First-principles data

compound, space group, theory, result
monoclinic KTlRe₂O₈, P2₁, r2SCAN meta-GGA, volume of the conventional unit cell 444.5 Å³; number of atoms in the cell 24; volume per atom 18.52 Å³
monoclinic NbV₂W₃, C2/m, r2SCAN meta-GGA, volume of the conventional unit cell (Z = 4) 368.4 Å³
SrZr2NbN5, P63/mmc, r2SCAN meta-GGA, volume of the conventional unit cell (Z = 2) 243.7 Å³; volume per atom 13.54 Å³
monoclinic Hf₂PtNiGe₂, Cm, PET-OMat-S (machine-learned potential), volume of the conventional unit cell 218.6 Å³; number of atoms in the cell 12
tetragonal GeBiSbTe₄, I4̄m2, MACE-MPA-0 (machine-learned potential), volume of the conventional unit cell 460.4 Å³; number of formula units Z 2; volume per atom 32.88 Å³
cubic Pr₂Cr₁₂Ni₉C₆, Fm3̄m, DFT (PBE), volume of the conventional unit cell 1259 Å³; number of atoms in the cell 116
rhombohedral Pb₂Ge₂STe₃, R3m, LC-ωPBE, volume of the conventional unit cell (hexagonal axes) 705.1 Å³; number of formula units Z 3
cubic BaSrZrNbO₆, F4̄3m, DFT (PBEsol), volume of the conventional unit cell (Z = 4) 550.3 Å³
cubic RuSe₂, Pa3̄, DFT (PBEsol), volume of the conventional unit cell 207.4 Å³; number of formula units Z 4
trigonal SrMgCu₂Hg₂, P3̄m1, PET-OMAD-S (machine-learned potential), volume of the conventional unit cell (Z = 1) 125.6 Å³
orthorhombic SrCaH₄, Pmn2₁, r2SCAN meta-GGA, volume of the conventional unit cell 159.9 Å³; number of formula units Z 2
tetragonal Zr₄CuGa, P4/mcc, DFT (PBEsol), volume of the conventional unit cell 228.6 Å³; number of formula units Z 2
trigonal WMoAl₁₀, P312, PET-OMAD-S (machine-learned potential), volume of the conventional unit cell 181.5 Å³; number of atoms in the cell 12
orthorhombic Co₂TiRuSi₈, Pmm2, r2SCAN meta-GGA, volume of the conventional unit cell 167.6 Å³; number of atoms in the cell 12
hexagonal HfN, P6₃/mmc, DFT (PBE), volume of the conventional unit cell (4 atoms) 46.41 Å³; volume per atom 11.60 Å³
rhombohedral KGdO₂, R3̄m, DFT (PBEsol), volume of the conventional unit cell (hexagonal axes) 195.9 Å³; number of atoms in the cell 12